DFT results

[r²SCAN+rVV10] dimolybdenum carbide (101) deposited on gallium germanium telluride (0001) (remark: this method failed a lab check: work of separation): work of separation = 1.58 J/m²
[r²SCAN+rVV10] P42/nmc HfO2(001) on Ibam Ba2ZnSb2(010): work of separation = 0.879 J/m², shortest distance across = 2.71 Å, interface dipole = 1.53 eV
[r²SCAN+rVV10] trinickel boride (001) deposited on copper(111), lattice match 3: work of separation = 3.79 J/m², shortest distance across = 1.97 Å, contact potential = 0.209 eV
[r²SCAN+rVV10] 1T'-MoTe₂(001) deposited on palladium monogermanide (111): work of separation = 1.11 J/m², shortest distance across = 2.65 Å, contact potential = 0.14 eV